Calculations on a fluorine-on-sulfur substitution in Al2Ag2SeS3 [#5] (on the 4c site with fractional coordinates (0.25, 0.27, 0.7)) with r2SCAN with HSE06 band edges yield a transition level ε(+1/−1) measured from the VBM of 2.10 eV and a transition level ε(+1/−1) measured down from the CBM of 0.81 eV.
Calculations on N on O's site in LaV3O9 [P21/m] (site 4f at 0.39 0.59 0.56) with HSE06 (remark: further charges may be stable) yield a transition level ε(+3/+2) measured from the VBM of 1.64 eV, a transition level ε(+3/+2) measured down from the CBM of 2.56 eV, a transition level ε(+2/+1) measured from the VBM of 1.72 eV, a transition level ε(+2/+1) measured down from the CBM of 2.48 eV, a transition level ε(+1/−1) measured from the VBM of 2.12 eV and a transition level ε(+1/−1) measured down from the CBM of 2.08 eV.
With HSE06, we obtain for a complex of a silicon-on-gallium substitution and an oxygen vacancy in monoclinic Ga2O3 (remark: Si_Ga–v_O(+3) has rearranged away from the named sites) a transition level ε(+3/+1) measured from the VBM of 3.02 eV and a transition level ε(+3/+1) measured down from the CBM of 1.16 eV.
With HSE06, we obtain for interstitial Te in MgCd4Te5 [I-4m2] a transition level ε(+2/+1) measured from the VBM of 0.11 eV, a transition level ε(+2/+1) measured down from the CBM of 1.75 eV, a transition level ε(+1/0) measured from the VBM of 0.42 eV and a transition level ε(+1/0) measured down from the CBM of 1.44 eV.
With HSE06, we obtain for a tungsten-on-germanium substitution in amorphous GeO2 (arithmetic mean over sites) (remark: this method failed its lab check; a learned potential made the glass) a transition level ε(+2/+1) measured from the VBM of 2.83 eV, a transition level ε(+2/+1) measured down from the CBM of 2.40 eV, a transition level ε(+1/0) measured from the VBM of 3.25 eV, a transition level ε(+1/0) measured down from the CBM of 1.98 eV and a transition level ε(0/−1) measured from the VBM of 4.96 eV.
With HSE06, we obtain for an arsenic-on-gallium antisite in CuAu-ordered GaAs0.5P0.5 [#115] (remark: further charges may be stable) a transition level ε(+2/+1) measured from the VBM of 0.58 eV, a transition level ε(+2/+1) measured down from the CBM of 1.31 eV, a transition level ε(+1/0) measured from the VBM of 0.95 eV and a transition level ε(+1/0) measured down from the CBM of 0.94 eV.
Calculations on a complex of a lithium-on-beryllium substitution and a lithium-on-beryllium substitution in wurtzite BeO [#186] with HSE06 yield a transition level ε(−1/−2) measured from the VBM of 2.14 eV and a transition level ε(−1/−2) measured down from the CBM of 7.44 eV.
Calculations on a silver-on-indium antisite in InAgS2 [#166] with r2SCAN with HSE06 band edges (remark: further charges may be stable) yield a transition level ε(0/−1) measured from the VBM of 0.25 eV, a transition level ε(0/−1) measured down from the CBM of 0.66 eV, a transition level ε(−1/−2) measured from the VBM of 0.37 eV and a transition level ε(−1/−2) measured down from the CBM of 0.54 eV.
With HSE06, we obtain for a selenium vacancy in CdHgTeSe [#160] (remark: further charges may be stable) a transition level ε(+2/0) measured from the VBM of 0.30 eV and a transition level ε(+2/0) measured down from the CBM of 0.11 eV.
With DD-RSH-CAM, we obtain for a tungsten-on-tantalum substitution in trirutile Ta2ZnO6 a transition level ε(+1/0) measured from the VBM of 3.49 eV, a transition level ε(+1/0) measured down from the CBM of 1.97 eV, a transition level ε(0/−1) measured from the VBM of 4.30 eV, a transition level ε(0/−1) measured down from the CBM of 1.16 eV, a transition level ε(−1/−2) measured from the VBM of 4.41 eV and a transition level ε(−1/−2) measured down from the CBM of 1.05 eV.
Calculations on a selenium vacancy in AgBaSeF [#129] with HSE06 yield a transition level ε(+2/+1) measured from the VBM of 0.76 eV, a transition level ε(+2/+1) measured down from the CBM of 1.51 eV, a transition level ε(+1/0) measured from the VBM of 0.80 eV and a transition level ε(+1/0) measured down from the CBM of 1.47 eV.
With HSE06, we obtain for the aluminum self-interstitial in AlCuBr4 [#112] a transition level ε(+3/+1) measured from the VBM of 0.63 eV, a transition level ε(+3/+1) measured down from the CBM of 3.35 eV, a transition level ε(+1/0) measured from the VBM of 2.67 eV, a transition level ε(+1/0) measured down from the CBM of 1.31 eV, a transition level ε(0/−1) measured from the VBM of 3.21 eV and a transition level ε(0/−1) measured down from the CBM of 0.78 eV.
With r2SCAN with HSE06 band edges, we obtain for a cadmium vacancy in CdMg2S3 [#43] (remark: further charges may be stable) a transition level ε(+4/+3) measured from the VBM of 0.04 eV, a transition level ε(+4/+3) measured down from the CBM of 3.53 eV, a transition level ε(+3/+2) measured from the VBM of 0.19 eV, a transition level ε(+3/+2) measured down from the CBM of 3.38 eV, a transition level ε(−1/−2) measured from the VBM of 2.10 eV and a transition level ε(−1/−2) measured down from the CBM of 1.47 eV.
With r2SCAN with HSE06 band edges, we obtain for a fluorine vacancy in Ba3NF3 [#11] (atomic position 2e: 0.65, 0.25, 0.61) (remark: further charges may be stable) a transition level ε(+1/0) measured from the VBM of 1.32 eV and a transition level ε(+1/0) measured down from the CBM of 0.96 eV.
With PBE0, we obtain for Al on La's site next to Ge on La's site in hexagonal La2O3 [P-3m1] a transition level ε(+1/−1) measured from the VBM of 3.49 eV and a transition level ε(−1/−3) measured from the VBM of 4.83 eV.
Calculations on S on N's site next to Y on Al's site in wurtzite AlN [P63mc] with PBE0 yield a transition level ε(+1/0) measured from the VBM of 5.45 eV.